Simulation summary

Within DFT (r2SCAN), Hf2Co3Ga (space group P63/mmc) is found to have an unscreened intraband plasma energy of 1.97 eV, a lowest unscreened intraband plasma energy over electric-field directions of 1.52 eV, a lowest plasmon excitation energy of 18.42 eV, an absorptance averaged over the solar spectrum in the opaque limit of 39 %, a daylight transmittance of a 10 nm film of 17 % and a bandwidth of hyperbolic dispersion of 0.00 eV.